Computed values

Calculations on VTiO3 (space group R3c, no. 161) with r2SCAN+U and HSE06 yield a high-frequency dielectric constant of 9.47, an ε_0 − ε_∞ of 21.7, a refractive index n of 3.08, an optical anisotropy Δn of 0.063, a reflectance in the transparent region below the gap of 0.259 and an electronic polarisability of 9.17 Å³ per formula unit.
With DFT (r2SCAN), we obtain for Al2TaHf3C2 (space group P3m1, no. 156) a N(E) within ~0.4 eV of E_F of 0.291 states/eV per atom.
With DFT (r2SCAN), we obtain for Zn3IrSr3 (space group C2/m, no. 12) an elastic stiffness C11 of 44.7 GPa, an elastic stiffness C12 of 25.0 GPa, an elastic stiffness C13 of 21.0 GPa, an elastic stiffness C22 of 57.3 GPa, an elastic stiffness C23 of 35.3 GPa and an elastic stiffness C33 of 67.7 GPa.
Calculations on ErSmLi2Se4 (space group P2/m, no. 10) with hybrid DFT (HSE06) (remark: 4f levels left out) yield a calculated smallest direct band-gap energy E_g,dir of 2.28 eV.